In₂GeS (space group I4̄2d) by Boltzmann equation in r²SCAN+rVV10 -> share of the lattice thermal conductivity that is tunnelling between modes at 300 K by the Boltzmann equation in r2SCAN 1.49 %, ratio of the best direction's lattice thermal conductivity to the worst's at 300 K by the Boltzmann equation in r2SCAN 1.08, lattice thermal conductivity in its worst direction at 300 K by the Boltzmann equation in r2SCAN 7.99 W/(m K), mean width of the phonons, as a share of their frequency, at 300 K by the Boltzmann equation in r2SCAN 0.88 %, mean lattice thermal conductivity at 300 K by the Boltzmann equation in r2SCAN 8.41 W/(m K)
MgInAlSe₄ (magnesium indium aluminum selenide) (space group I4̄) by Boltzmann equation in r²SCAN+rVV10 -> share of the lattice thermal conductivity that is tunnelling between modes at 300 K by the Boltzmann equation in r2SCAN 1.00 %, ratio of the best direction's lattice thermal conductivity to the worst's at 300 K by the Boltzmann equation in r2SCAN 1.46, lattice thermal conductivity in its worst direction at 300 K by the Boltzmann equation in r2SCAN 4.79 W/(m K), mean width of the phonons, as a share of their frequency, at 300 K by the Boltzmann equation in r2SCAN 1.00 %, mean lattice thermal conductivity in r2SCAN with dispersion forces at 300 K 5.53 W/(m K)